Simulation summary

At the DFT (r2SCAN) level, KZn2(BO3)Cl2 [R32] shows a thermal pressure at 300 K (a) of 0.40 MPa/K, a thermal pressure at 300 K (b) of 0.40 MPa/K and a thermal pressure at 300 K (c) of 0.90 MPa/K.

According to DFT (r2SCAN), Sc4Ge2O [I4/mmm, No. 139] has a thermal pressure at 300 K (a) of 2.4 MPa/K, a thermal pressure at 300 K (b) of 2.4 MPa/K and a thermal pressure at 300 K (c) of 6.4 MPa/K.

According to DFT (r2SCAN), Zn5Se4S [R3m] has a thermal pressure at 300 K (a) of 1.5 MPa/K, a thermal pressure at 300 K (b) of 1.5 MPa/K and a thermal pressure at 300 K (c) of 1.6 MPa/K.

At the r²SCAN+U level, Nb2MnBa3O9 [P-3m1, No. 164] shows a thermal pressure at 300 K (a) of 4.2 MPa/K, a thermal pressure at 300 K (b) of 4.2 MPa/K and a thermal pressure at 300 K (c) of 4.0 MPa/K.

According to DFT (r2SCAN), GaTi3C2 MAX phase has a thermal pressure at 300 K (a) of 3.6 MPa/K, a thermal pressure at 300 K (b) of 3.6 MPa/K and a thermal pressure at 300 K (c) of 3.3 MPa/K.

At the DFT (r2SCAN) level, IrBa4O6 [R-3c, No. 167] shows a thermal pressure at 300 K (a) of 3.0 MPa/K, a thermal pressure at 300 K (b) of 3.0 MPa/K and a thermal pressure at 300 K (c) of 2.9 MPa/K.

According to DFT (r2SCAN), shandite In2Co3S2 has a thermal pressure at 300 K (a) of 3.4 MPa/K, a thermal pressure at 300 K (b) of 3.4 MPa/K and a thermal pressure at 300 K (c) of 4.5 MPa/K.